Calculated properties

Calculations on InLuN2 (I41/amd) with DFT-LDA (remark: without LO-TO splitting) yield an ω_max(Γ) of 515 cm^-1.
With r²SCAN, we obtain for Pt2Rh3V (Cmmm) a zz component of the V electric-field-gradient tensor in its principal axis system of 0.54 ×10²¹ V/m², an absolute value of the nuclear quadrupole coupling constant of vanadium of 0.685 MHz and a frequency of the uppermost V NQR line of 0.147 MHz.
With r2SCAN+rVV10, we obtain for Hf3InS6 (R-3m) a mass density of 6.06 g/cm3, an energy relative to competing phases of 21 meV/atom, an energy of cohesion of 5.72 eV per atom and a N(E_F) of 0.27 per eV per atom.
Calculations on Au3Pd7Sc2 (Fmmm) with r²SCAN yield a calculated energy gap of 0.00 eV.
Calculations on Sr3Y3MgTe8 (R-3m) with r2SCAN+rVV10 yield a formation energy of -1.69 eV per atom.
Calculations on an ultrathin sheet of SnTe4Zr (Cmc21) (2 layers) with rev-vdW-DF2 yield a surface IP of 4.72 eV.
Calculations on O4PbSi (I-4) with r²SCAN yield a V/N of 17.9 Å³ per atom.
Calculations on O8SnZr3 (I-42m) with r²SCAN yield an energy above hull (E_hull) of 54 meV/atom, an energy of cohesion of 6.81 eV per atom, a mass density of 6.32 g/cm3 and a formation energy per atom including spin-orbit coupling of -3.218 eV per atom.